Computed values

According to r2SCAN, Ag8Mg3Sr3 (space group Immm) has a resistivity–mean free path product along the worst axis of 21.4 ×10⁻¹⁶ Ω m². According to EAM (force field), Al3CuMo4 (space group P3m1) has a modulus of rigidity (Hill average) of 26.72 GPa, an E_Hill of 73.21 GPa, an elastic constant C11 of 142.3 GPa, an elastic constant C12 of 87.20 GPa, an elastic constant C13 of 58.66 GPa and an elastic constant C33 of 151.2 GPa. According to r2SCAN's bands fitted to HSE06's (with spin-orbit coupling), As2Te2Se (space group P21/c) (temperature: 600, bands: hse06, carriers: electrons, doping: 19) has an E_g of the adopted band structure in HSE06 with spin-orbit interaction of 1.08 eV. According to r2SCAN, YLa3S4 (space group Cmmm) has a bulk modulus B of 87 GPa. At the r2SCAN level, the (001) surface of IrAl3 (space group Cmcm) (4.2 Å film) shows an avg. NN distance r_NN of 2.513 Å, a geometric slab thickness excluding atomic radii of 3.647 Å and a minimum interatomic distance of 2.511 Å. According to r2SCAN with spin–orbit coupling, InAgBaSe3 (space group P2_1/m) (remark: The undoped crystal's own electrons and holes change the coefficient by 10 μV/K or more up to 10¹⁸ per cm³ at 900 K, and the second set's often at heavier doping and lower temperature too. Those values hang on the gap, and on giving electrons and holes the same relaxation time. r2SCAN usually makes a gap too narrow. HSE06 gives these bands a gap of 1.30 eV) has a thermopower S (undoped, best-conducting direction, 600 K) of -236 μV/K, a thermopower S (undoped, best-conducting direction, 900 K) of -148 μV/K, a zero-doping Seebeck coefficient at 600 K in the second most conductive principal direction of -775 μV/K, a zero-doping Seebeck coefficient at 900 K in the second most conductive principal direction of -563 μV/K, an undoped Seebeck coefficient along the third-best conducting direction at 600 K of -726 μV/K and an undoped Seebeck coefficient along the third-best conducting direction at 900 K of -480 μV/K. At the r2SCAN level, SrLa2Zn9 (space group R-3m) shows a La 5d PDOS per atom integrated over occupied states of 3.0, a lanthanum 5d band centre (filled states only, Fermi level at zero) of -1.80 eV, a La 4f PDOS per atom integrated over occupied states of 0.2, a lanthanum 4f band centre (filled states only, Fermi level at zero) of -1.10 eV, a Zn 3d PDOS per atom integrated over occupied states of 10 and a zinc 3d band centre (filled states only, Fermi level at zero) of -7.35 eV. According to r2SCAN, RhCa3Sr (space group Pm-3m) has a Sr local moment of 0.15 μ_B and a Rh local moment of 0.16 μ_B. According to r2SCAN with spin–orbit coupling, Ba8Bi4O17 (space group P1) (remark: The undoped crystal's own electrons and holes change the coefficient by 10 μV/K or more up to 10¹⁸ per cm³ at 900 K, and the second set's often at heavier doping and lower temperature too. Those values hang on the gap, and on giving electrons and holes the same relaxation time. r2SCAN usually makes a gap too narrow. HSE06 gives these bands a gap of 1.60 eV) has an intrinsic Seebeck coefficient at 600 K of -155 μV/K and an intrinsic Seebeck coefficient at 900 K of -123 μV/K. At the HSE06 with spin–orbit coupling level, Ag2GeS3 (space group Imm2) shows an undoped a-axis Seebeck coefficient at 600 K of -312 μV/K, an undoped a-axis Seebeck coefficient at 900 K of -250 μV/K, a Seebeck coefficient along b at zero doping and T = 600 K of -618 μV/K, a Seebeck coefficient along b at zero doping and T = 900 K of -409 μV/K, an intrinsic Seebeck coefficient along the c axis at 600 K of -498 μV/K and an intrinsic Seebeck coefficient along the c axis at 900 K of -317 μV/K. According to Boltzmann equation in the hybrid HSE06, Ta4BaO6 (space group P4/mmm) has a κ_C/(κ_P + κ_C) at 300 K (phonon BTE, HSE06) of 1.12 % and an average phonon broadening relative to mode frequency at 300 K from the BTE with the HSE06 hybrid functional of 0.70 %. According to HSE06, IrAgF5 (space group C2/c) has a size of the largest magnetic moment inside any iridium atomic sphere of 0.52 μ_B. At the r2SCAN level, AuRu2La4 (space group Cc) shows a bare plasma frequency ω_pl of 1.65 eV, an rms band velocity at the Fermi level of 2.19 ×10⁵ m/s, an electrical resistivity times electron MFP of 42.4 ×10⁻¹⁶ Ω m², a plasma frequency along the direction where it is lowest of 1.50 eV, a maximum plasma frequency of 1.88 eV and a ρ_0λ along the best axis of 35.2 ×10⁻¹⁶ Ω m². According to r2SCAN, Ga3AgBa2 (space group Fmmm) has a CIELAB lightness L* of 73, an a* (CIELAB colour) of 11, a CIELAB yellow-blue coordinate b* of 10 and a chroma C* of 15. At the WC level, AgAlS2 (space group R-3m) (+2% biaxial strain in the (0001) plane, other dimensions held) shows a strain energy per atom of 6.846 meV/atom and an average in-plane stress (tensile positive) of 2.658 GPa. According to HSE06, As_{Ir} in A15 IrV3 (space group Pm-3n) (1 of 8 replaced) has a N(E) within ~0.4 eV of E_F of 0.509 states/eV per atom. At the r2SCAN+U and HSE06 level, Re2CoBa4O12 (space group R-3m) shows a strongest IR peak position of 319 cm-1, an intensity of the strongest infrared line of 4700 km/mol, a combined IR intensity of all vibrational modes of 18532 km/mol and a max. polar LO freq. of 843 cm-1. According to r2SCAN, MgAlSi (space group Pnma) has a net magnetization of 0.00 Bohr magnetons per atom. At the r2SCAN level, Sr3Pd2Ge3 (space group Cmcm) shows a Sr-4d N(E_F) per eV per Sr atom of 0.53, a Pd-4d N(E_F) per eV per Pd atom of 0.40, a Ge-4s N(E_F) per eV per Ge atom of 0.040 and a Ge-4p N(E_F) per eV per Ge atom of 0.90. At the r2SCAN level, ZnAu5Sc4 (space group P4/mmm) shows a CIELAB lightness L* of 76, an a* (CIELAB colour) of -4, a CIELAB yellow-blue coordinate b* of 11 and a chroma C* of 12. At the PBEsol level, Pd2Ca2Sb (space group Immm) shows an atomic volume of 22.0 Å³ per atom. According to r2SCAN+rVV10, KTe2F9 (space group P-1) has an average QTAIM atomic volume of K of 18.4 Å^3, an average QTAIM atomic volume of Te of 15.8 Å^3 and an average QTAIM atomic volume of F of 14.8 Å^3. At the r2SCAN level, diffusion of interstitial Zn in AlAs (space group F-43m) (zinc-blende, charge state 0) shows a migration barrier in all three dimensions of 1.04 eV. According to PBEsol, HfSc2In (space group P4/mmm) has a lowest ω_opt(Γ) (< 0 if imaginary) of 93.50 cm-1, a phonon-limited basal-plane resistivity at 300 K of 31.82 uOhm cm, a phonon-induced electrical resistivity in the c direction at 300 K of 70.98 uOhm cm, an electron-phonon coupling strength λ of 0.448 and an electron mean free path at 300 K of 3.914 nm. At the r2SCAN with HSE06 band edges level, Ru vacancy in VRuAs (space group F-43m) (in the growth that favours it most) (remark: further charges may be stable) shows an E_form at the VBM (q = +2) of 1.00 eV. At the HSE06 level, Ga3NSb2 (space group Pmm2) (using the Ga3NAs2 cell parameters) shows a computed E_g of 0.00 eV. According to r2SCAN, Al2Zr6O (space group Fm-3m) (remark: the crystal is unstable) has an energy released on reaction with solid magnesium of 1.48 eV per Mg atom. At the HISS+SOC level, the (0001) facet of W3Nb4 (space group R-3m) (19.4 Å thick film) (remark: doubtful) shows a N(E) within ~0.2 eV of E_F of 0.628 states/eV per atom. At the HSE06 level, Hg2Ag4SiGeS2Te6 (space group Cm) shows an atomic volume of 30.0 Å³ per atom. At the r2SCAN+rVV10 level, DyCl3 (space group Cmcm) (remark: 4f levels left out) shows an exfoliation energy of 15.8 meV/Å², a per-atom exfoliation energy of 63 meV/atom, an ionisation energy I of the free-standing layer of 7.93 eV, an E_vac − E_CBM (monolayer) of 3.57 eV and a layer thickness z_max − z_min from atomic coordinates of 3.94 Å. According to r2SCAN, Al3Au2Ca (space group C2/m) has an interband contribution to ε_2 at 3 eV of 13 and an interband contribution to ε_2 at 5 eV of 4.9. At the r2SCAN level, Ga5CuCa (space group P4/mmm) shows a ⟨q_Bader⟩(Ca) of 1.25 e, a ⟨q_Bader⟩(Cu) of -0.40 e and a ⟨q_Bader⟩(Ga) of -0.17 e.